Compound	Symmetry	System	Functional	Remark	Result
BiFeIn2O6	R3	at 300 K	r2SCAN+U	-	frequency below which heat is carried (50%) 43 cm-1; frequency below which heat is carried (90%) 149 cm-1
LaPtI	P-3m1	(0001) plane strained biaxially by +1.5%	MACE-MPA-0+D3(BJ) (machine-learned potential)	without LO-TO splitting	top optical phonon 158 cm⁻¹
matlockite-type praseodymium oxychloride	-	electrons in the conduction band	r2SCAN with spin–orbit coupling	-	Seebeck coefficient at 900 K (doping 1e+18 per cm³) -560 μV/K; Seebeck coefficient at 900 K (doping 1e+19 per cm³) -364 μV/K; Seebeck coefficient at 900 K (doping 1e+20 per cm³) -182 μV/K; Seebeck coefficient at 900 K (doping 1e+21 per cm³) -103 μV/K
Ba7SrTi8O24	I4mm	holes	r2SCAN with spin–orbit coupling	-	Seebeck coefficient at 600 K (doping 1e+18 per cm³) 714 μV/K; Seebeck coefficient at 600 K (doping 1e+19 per cm³) 516 μV/K; Seebeck coefficient at 600 K (doping 1e+20 per cm³) 318 μV/K; Seebeck coefficient at 600 K (doping 1e+21 per cm³) 129 μV/K
Bi2GeO5	C2/c	-	DFT (r2SCAN)	-	energy above hull 51 meV/atom; cohesive energy 4.32 eV/atom; density 7.52 g/cm³; formation energy with spin-orbit coupling -1.363 eV/atom
Co5Pt	Cm	-	DFT (r2SCAN)	-	states at the Fermi level 0.77 per eV per atom
RbAsCl6	F-43m	(110) slab	r2SCAN+rVV10	-	surface energy 0.14 J/m²
Y2HgI6	P-31m	-	r2SCAN+rVV10 shifted to the HSE06 gap	-	calculated onset above band gap 0.43 eV; onset of direct absorption at 10 per μm 3.07 eV; direct absorption at 589 nm 0.00 per μm; efficiency of an ideal solar cell 0.5 μm thick by direct absorption 4.2 %
PbSe3	Pnma	-	r2SCAN+rVV10	-	field gradient's asymmetry (Pb) 0.93
Sr2LaGaO5	Fmmm	O vacancy, site 8e at 0.25 0.25 0, in the growth that favours it most	r2SCAN with HSE06 band edges	further charges may be stable	formation energy with Fermi level at valence band top (charge +2) -4.90 eV; formation energy with Fermi level at valence band top (charge +1) -1.47 eV; formation energy with Fermi level at valence band top (charge 0) 2.86 eV
Rb2(N3)I	P4/mbm	-	r2SCAN+rVV10	-	mean on site force constant (Rb) 31 N/m; mean on site force constant (N) 673 N/m; mean on site force constant (I) 30 N/m
MgLa2Cu3Al4	P-4m2	-	hybrid DFT (HSE06)	-	elastic constant C44 52.12 GPa; Poisson's ratio (Hill average) 0.287; longitudinal speed of sound in a polycrystal 4.945 km/s; transverse speed of sound in a polycrystal 2.702 km/s; elastic Debye temperature 329.8 K
YTi2Co3	P4/mmm	-	DFT (r2SCAN)	-	states at the Fermi level per eV per atom of its element (Y 4d) 0.33; states at the Fermi level per eV per atom of its element (Ti 3d) 0.40; states at the Fermi level per eV per atom of its element (Co 3d) 0.14
AuGaBi3	Ima2	-	r2SCAN+rVV10	-	field gradient Vzz (Ga) 10.0 ×10²¹ V/m²; field gradient's asymmetry (Ga) 0.92; quadrupole coupling size (Ga) 41.5 MHz; highest NQR line (Ga) 23.5 MHz
ordered CdTe0.2S0.8	I-4m2	Te vacancy (VTe)	r2SCAN+rVV10 with HSE06 band edges	-	zero phonon line (hole capture at charge +1) 0.79 eV
Fr2RbZrOF5	I4mm	-	DFT (r2SCAN)	-	field gradient Vzz (Fr) 9.24 ×10²¹ V/m²; field gradient's asymmetry (Fr) 0.91; field gradient Vzz (Rb) -2.38 ×10²¹ V/m²; field gradient's asymmetry (Rb) 0.00; quadrupole coupling size (Rb) 7.69 MHz; highest NQR line (Rb) 3.85 MHz
SmRh(110)/TiN(100), fit 2	-	-	r2SCAN+rVV10	-	work of separation 1.79 J/m²; shortest distance across 2.05 Å; contact potential 0.711 eV
alpha-SnS	Pnma	Sn 3d core level, reference: white tin, in space group 141	DFT (r2SCAN)	-	binding energy from the valence band top 485.58 eV; binding energy shift 0.68 eV; initial state part of the shift -0.19 eV; screening part of the shift 0.87 eV
ferroelectric lithium tantalate	-	substitutional W on the Ta site (WTa)	DD-RSH-CAM	-	transition level above valence band (+1/0) 4.57 eV; transition level below conduction band (+1/0) 2.11 eV; transition level above valence band (0/-1) 4.86 eV; transition level below conduction band (0/-1) 1.82 eV; transition level above valence band (-1/-2) 5.23 eV; transition level below conduction band (-1/-2) 1.45 eV
alpha-quartz germanium dioxide	-	germanium–oxygen divacancy (VGe–VO)	hybrid DFT (HSE06)	the host may rearrange around v_Ge–v_O(0); v_Ge–v_O(0) may not be converged; v_Ge–v_O can rearrange into a lower defect	metastable transition level above valence band (0/-1) 4.13 eV; metastable transition level below conduction band (0/-1) 1.34 eV
SnGe4C	Cm	-	DFT (r2SCAN)	doubtful: the k-mesh, or the interpolation on it, may be too coarse	density of states within about 0.4 eV of the Fermi level 0.104 states/eV per atom
Mg2Cd3S3Se2	R3m	-	BLYP	-	mean electron mass 0.14 electron masses
Ba4Sn3O10	I4/mmm	-	DFT (r2SCAN)	-	mean Bader charge (Ba) 1.57 e; mean Bader charge (Sn) 2.56 e; mean Bader charge (O) -1.40 e
AgSeO3	C2/m	-	r2SCAN+rVV10	-	calculated band gap 0.42 eV